Calculated properties

the magnesium aluminum hafnium oxide MgAl$_2$HfO$_6$ (P4/mmm) was studied in DFT (PBEsol), where its conventional cell volume equals 94.38 Å³ and its number of formula units Z equals 1.